{"formula": "Sc2AgZn", "sg": "Cmcm", "xc": "r²SCAN", "bulk modulus [GPa]": 85}
{"formula": "Mn2CrGeSe6", "sg": "R3", "xc": "r²SCAN", "bulk modulus [GPa]": 69}